Simulation summary

r²SCAN+U run on Sr3Fe2O4Cl2 [I4/mmm] finished: highest phonon frequency = 639 cm-1, highest longitudinal phonon frequency at gamma = 589 cm-1, mean phonon frequency = 231 cm-1, Debye temperature of the mean phonon frequency = 444 K, widest phonon gap = 0 cm-1, zero point energy = 43.0 meV/atom
r2SCAN meta-GGA run on GdOF [R3̄m, #166] finished: highest phonon frequency = 557 cm-1, highest longitudinal phonon frequency at gamma = 545 cm-1, mean phonon frequency = 276 cm-1, Debye temperature of the mean phonon frequency = 530 K, widest phonon gap = 0 cm-1, zero point energy = 51.4 meV/atom
r²SCAN+U run on NiCoRhO₄ [P4₁22, #91] (remark: may be too low, without LO-TO splitting) finished: highest phonon frequency = 602 cm-1
r2SCAN meta-GGA run on Ba3Lu2O7 [I4/mmm] (remark: has imaginary modes; may be too low, without LO-TO splitting) finished: highest phonon frequency = 648 cm-1
r2SCAN meta-GGA run on BaZrN₂ [P4/nmm, #129] finished: highest phonon frequency = 746 cm-1, highest longitudinal phonon frequency at gamma = 746 cm-1, mean phonon frequency = 289 cm-1, Debye temperature of the mean phonon frequency = 555 K, widest phonon gap = 0 cm-1, zero point energy = 53.8 meV/atom
r²SCAN+rVV10 run on CuGa5Te8 [P-42m] finished: highest phonon frequency = 240 cm-1, mean phonon frequency = 128 cm-1, Debye temperature of the mean phonon frequency = 246 K, widest phonon gap = 9 cm-1, zero point energy = 23.8 meV/atom, isochoric specific heat at 298 K = 0.234 J/(g K)
r2SCAN meta-GGA run on LaSiBO₅ [P3₁, #144] finished: highest phonon frequency = 1156 cm-1, highest longitudinal phonon frequency at gamma = 1145 cm-1, mean phonon frequency = 519 cm-1, Debye temperature of the mean phonon frequency = 996 K, widest phonon gap = 27 cm-1, zero point energy = 96.6 meV/atom
r2SCAN meta-GGA run on Ti3VC4 [Cmmm] finished: highest phonon frequency = 766 cm-1, mean phonon frequency = 443 cm-1, Debye temperature of the mean phonon frequency = 850 K, widest phonon gap = 32 cm-1, zero point energy = 82.4 meV/atom, isochoric specific heat at 298 K = 0.563 J/(g K)
r2SCAN meta-GGA run on half-Heusler ScPtSb finished: highest phonon frequency = 267 cm-1, highest longitudinal phonon frequency at gamma = 236 cm-1, mean phonon frequency = 159 cm-1, Debye temperature of the mean phonon frequency = 305 K, widest phonon gap = 54 cm-1, zero point energy = 29.6 meV/atom
r²SCAN+rVV10 run on PbThI₆ [P3̄1c, #163] finished: highest phonon frequency = 163 cm-1, mean phonon frequency = 70 cm-1, Debye temperature of the mean phonon frequency = 133 K, widest phonon gap = 8 cm-1, zero point energy = 12.9 meV/atom, isochoric specific heat at 298 K = 0.164 J/(g K)
r2SCAN meta-GGA run on Ca2Sb2O7 [Imma] finished: highest phonon frequency = 856 cm-1, mean phonon frequency = 366 cm-1, Debye temperature of the mean phonon frequency = 702 K, widest phonon gap = 16 cm-1, zero point energy = 68.1 meV/atom, isochoric specific heat at 298 K = 0.477 J/(g K)
r²SCAN+U run on ZnScCrO₄ [Imma, #74] finished: highest phonon frequency = 687 cm-1, highest longitudinal phonon frequency at gamma = 674 cm-1, mean phonon frequency = 378 cm-1, Debye temperature of the mean phonon frequency = 724 K, widest phonon gap = 0 cm-1, zero point energy = 70.2 meV/atom